Simulation summary

calcium magnesium nickel oxide CaMg<sub>14</sub>NiO<sub>16</sub> in #47 | r2SCAN+U | rms displacement along one axis at 298 K (Ca) 0.056 Å | rms displacement along one axis at 298 K (Mg) 0.065 Å | rms displacement along one axis at 298 K (Ni) 0.059 Å | rms displacement along one axis at 298 K (O) 0.065 Å
indium gallium aluminum phosphide In<sub>2</sub>GaAlP<sub>4</sub> in #6, -3% uniaxial strain along [010], other dimensions held | vdW-DF-cx | calculated band gap 0.9 eV [experimental value: unstrained Al0.25Ga0.25In0.5P (alloy, F-43m): band gap = 2.25 eV (disordered alloy, at direct-indirect crossover composition)]
strontium copper manganese sulfide SrCuMnS<sub>3</sub> in #11 | r2SCAN with spin–orbit coupling | magnetic anisotropy constant 0.31 MJ/m³ | magnetic anisotropy energy 0.22 meV per magnetic atom | magnetic anisotropy field 1.9 T | magnetic hardness parameter 1.54 | bound on the energy product 33 kJ/m³ | spin magnetisation 0.41 T
Rb<sub>2</sub>Na<sub>4</sub>AsP in #25 | PBEsol | shear modulus (Hill average) 9.20 GPa | Young's modulus (Hill average) 23.21 GPa | highest zone-centre vibration of the computed cell 217.3 cm⁻¹ | energy of mixing from RbNa2P and RbNa2As in the Pmmn structure 0.850 meV/atom | Poisson's ratio (Hill average) 0.261 | longitudinal speed of sound in a polycrystal 3.353 km/s